First-principles data

* TaMo2 in I4/mmm: r2SCAN, harmonic, at constant volume constant-volume heat capacity at 298 K (r2SCAN, harmonic approximation) 69.6 J/(mol K)
* Sr<sub>3</sub>Pd<sub>20</sub>P<sub>6</sub> in Fm-3m, no. 225: DFT (r2SCAN) distance to the convex hull 35 meV/atom, energy of cohesion 4.37 eV atom⁻¹, D(E<sub>F</sub>) 0.35 per eV per atom, bare Sommerfeld coefficient 23.5 mJ/(mol K²), mass density 9.19 g/cm³
* La<sub>4</sub>Pt<sub>3</sub>Ag in Pmm2, no. 25: DFT (r2SCAN) distance to the convex hull 16 meV/atom, energy of cohesion 5.47 eV atom⁻¹, D(E<sub>F</sub>) 0.79 per eV per atom, bare Sommerfeld coefficient 14.96 mJ/(mol K²), mass density 9.94 g/cm³, E<sub>form</sub> (SOC) -0.991 eV atom⁻¹
* Rh<sub>2</sub>ZrGe in Cmcm, no. 63: DFT (r2SCAN) distance to the convex hull 65 meV/atom, energy of cohesion 5.97 eV atom⁻¹, D(E<sub>F</sub>) 0.51 per eV per atom, bare Sommerfeld coefficient 4.84 mJ/(mol K²), mass density 9.58 g/cm³
* La<sub>2</sub>AgZn<sub>3</sub> in Fmmm, no. 69: DFT (r2SCAN) distance to the convex hull 20 meV/atom, energy of cohesion 2.88 eV atom⁻¹, D(E<sub>F</sub>) 0.76 per eV per atom, bare Sommerfeld coefficient 10.80 mJ/(mol K²), mass density 6.96 g/cm³
* Co<sub>3</sub>Pt<sub>4</sub>Cu in P4/mmm, no. 123: PBEsol+DMFT linear specific heat coefficient γ 151.68 mJ/(mol K²)
* MoPt<sub>3</sub> in Pmmn, no. 59: PBEsol+DMFT linear specific heat coefficient γ 8.564 mJ/(mol K²)
* Zr2Ir3Ga9 in Cmcm: DFT (r2SCAN) distance to the convex hull 0.0 meV/atom, energy of cohesion 4.78 eV atom⁻¹, D(E<sub>F</sub>) 0.14 per eV per atom, bare Sommerfeld coefficient 4.8 mJ/(mol K²), mass density 10.41 g/cm³, E<sub>form</sub> (SOC) -0.608 eV atom⁻¹
* Ba<sub>2</sub>Au<sub>3</sub>Zn<sub>4</sub>Ge in P-4m2, no. 115: DFT (r2SCAN) distance to the convex hull 47 meV/atom, energy of cohesion 2.90 eV atom⁻¹, D(E<sub>F</sub>) 0.42 per eV per atom, bare Sommerfeld coefficient 9.9 mJ/(mol K²), mass density 8.87 g/cm³, E<sub>form</sub> (SOC) -0.500 eV atom⁻¹
* Rh<sub>6</sub>CuNiAl<sub>4</sub> in I4/mmm, no. 139: PBEsol+DMFT linear specific heat coefficient γ 30.35 mJ/(mol K²)
* ZnGaSb2 in I-42d: r2SCAN+rVV10 distance to the convex hull 82 meV/atom, energy of cohesion 2.63 eV atom⁻¹, D(E<sub>F</sub>) 0.54 per eV per atom, bare Sommerfeld coefficient 5.04 mJ/(mol K²), mass density 5.67 g/cm³, E<sub>form</sub> (SOC) -0.056 eV atom⁻¹
* PdNi<sub>2</sub>B in Cmcm, no. 63: PBEsol+DMFT linear specific heat coefficient γ 7.536 mJ/(mol K²)
* AgGaTe2 in I-42d: r2SCAN+rVV10 Cv (T = 50 K) 48.0 J/(mol K), Cv (T = 100 K) 76.8 J/(mol K), Cv (T = 200 K) 92.8 J/(mol K), Cv (T = 298 K) 96.4 J/(mol K), Cv (T = 600 K) 98.8 J/(mol K), Cv (T = 1000 K) 99.6 J/(mol K)
* ordered Hf<sub>0.5</sub>Zr<sub>1.5</sub>C in P-3m1, no. 164: DFT (r2SCAN) distance to the convex hull 53 meV/atom, energy of cohesion 7.14 eV atom⁻¹, D(E<sub>F</sub>) 0.55 per eV per atom, bare Sommerfeld coefficient 3.90 mJ/(mol K²), mass density 7.69 g/cm³, E<sub>form</sub> (SOC) -0.700 eV atom⁻¹
* La<sub>2</sub>Pt<sub>3</sub>CuAs<sub>4</sub> in P-4m2, no. 115: DFT (r2SCAN) distance to the convex hull 85 meV/atom, energy of cohesion 5.00 eV atom⁻¹, D(E<sub>F</sub>) 0.26 per eV per atom, bare Sommerfeld coefficient 6.0 mJ/(mol K²), mass density 10.41 g/cm³, E<sub>form</sub> (SOC) -0.962 eV atom⁻¹
* Sr<sub>6</sub>Ag<sub>3</sub>Ge<sub>5</sub> in Cm, no. 8: DFT (r2SCAN) distance to the convex hull 5 meV/atom, energy of cohesion 3.35 eV atom⁻¹, D(E<sub>F</sub>) 0.42 per eV per atom, bare Sommerfeld coefficient 13.7 mJ/(mol K²), mass density 5.30 g/cm³
* Sr<sub>2</sub>RhZn in R3m, no. 160: r2SCAN+rVV10 distance to the convex hull 0.0 meV/atom, energy of cohesion 3.19 eV atom⁻¹, D(E<sub>F</sub>) 0.79 per eV per atom, bare Sommerfeld coefficient 7.48 mJ/(mol K²), mass density 4.48 g/cm³
* Mo<sub>2</sub>RhIr in Pmmm, no. 47: DFT-PBEsol lowest q = 0 optical phonon frequency ν<sub>opt</sub> (minus sign if imaginary) 129.3 cm⁻¹, linear CTE α<sub>avg</sub> (300 K) 6.661 ppm/°C, average Grüneisen parameter at 300 K 2.305, heat capacity C<sub>p</sub> at 300 K 97.24 J/(mol K), entropy at 298.15 K 128.24 J/(mol K)
* SrMg<sub>2</sub>Zn<sub>3</sub> in Cmmm, no. 65: a learned potential, harmonic, at constant volume, without any electrons' part, on a structure that the potential relaxed and DFT didn't harmonic phonon heat capacity at 298 K calculated with a machine-learned potential 143.4 J/(mol K)
* Ag<sub>2</sub>Au<sub>3</sub>Sn in Cmmm, no. 65: DFT (r2SCAN) distance to the convex hull 59 meV/atom, energy of cohesion 3.25 eV atom⁻¹, D(E<sub>F</sub>) 0.28 per eV per atom, bare Sommerfeld coefficient 3.96 mJ/(mol K²), mass density 13.91 g/cm³, E<sub>form</sub> (SOC) -0.030 eV atom⁻¹
* HfTiO in P2/c, no. 13, 2/2 superlattice: PBEsol+DMFT linear specific heat coefficient γ 2.277 mJ/(mol K²)
* Li3BO3 in P21/c: DFT (r2SCAN) Cv (T = 50 K) 6.3 J/(mol K), Cv (T = 100 K) 30.1 J/(mol K), Cv (T = 200 K) 79.1 J/(mol K), Cv (T = 298 K) 110.6 J/(mol K), Cv (T = 600 K) 149.8 J/(mol K), Cv (T = 1000 K) 164.5 J/(mol K)
* Ca<sub>3</sub>MgSn<sub>2</sub> in Ibam, no. 72: DFT (r2SCAN) Cv (T = 50 K) 57.6 J/(mol K), Cv (T = 100 K) 108.6 J/(mol K), Cv (T = 200 K) 136.8 J/(mol K), Cv (T = 298 K) 143.4 J/(mol K), Cv (T = 600 K) 148.2 J/(mol K), Cv (T = 1000 K) 149.4 J/(mol K)
* HfTiMoNi in P4mm: DFT (r2SCAN) distance to the convex hull 71 meV/atom, energy of cohesion 5.57 eV atom⁻¹, D(E<sub>F</sub>) 0.79 per eV per atom, bare Sommerfeld coefficient 7.44 mJ/(mol K²), mass density 10 g/cm³, E<sub>form</sub> (SOC) -0.241 eV atom⁻¹
* Y3MgCo in P-1: DFT (r2SCAN) distance to the convex hull 64 meV/atom, energy of cohesion 3.80 eV atom⁻¹, D(E<sub>F</sub>) 0.87 per eV per atom, bare Sommerfeld coefficient 10.25 mJ/(mol K²), mass density 4.38 g/cm³
* LaRu2Si2N in I4/mmm, +1.5% uniaxial strain along [110]: PBEsol+DMFT linear specific heat coefficient γ 2.964 mJ/(mol K²)
* CaGa6 in P4/mmm: DFT (r2SCAN) distance to the convex hull 14 meV/atom, energy of cohesion 3.02 eV atom⁻¹, D(E<sub>F</sub>) 0.27 per eV per atom, bare Sommerfeld coefficient 4.48 mJ/(mol K²), mass density 5.46 g/cm³
* HfAu<sub>3</sub> in Pmmn, no. 59: DFT (r2SCAN) distance to the convex hull 0.0 meV/atom, energy of cohesion 4.66 eV atom⁻¹, D(E<sub>F</sub>) 0.41 per eV per atom, bare Sommerfeld coefficient 3.88 mJ/(mol K²), mass density 17.78 g/cm³, E<sub>form</sub> (SOC) -0.533 eV atom⁻¹
* NiAuSn<sub>4</sub> (101) in P4/mmm, no. 123, 7.4 Å thin film: PBEsol+DMFT linear specific heat coefficient γ 4.866 mJ/(mol K²)
* LaYNi in P2<sub>1</sub>/m, no. 11: DFT (r2SCAN) distance to the convex hull 42 meV/atom, energy of cohesion 4.44 eV atom⁻¹, D(E<sub>F</sub>) 0.82 per eV per atom, bare Sommerfeld coefficient 5.79 mJ/(mol K²), mass density 5.89 g/cm³
* BaCo12B6 in R-3m: DFT (r2SCAN) distance to the convex hull 53 meV/atom, energy of cohesion 5.18 eV atom⁻¹, D(E<sub>F</sub>) 0.45 per eV per atom, bare Sommerfeld coefficient 20.1 mJ/(mol K²), mass density 7.76 g/cm³
* FeIr<sub>3</sub> in Cmcm, no. 63: PBEsol+DMFT linear specific heat coefficient γ 17.800 mJ/(mol K²)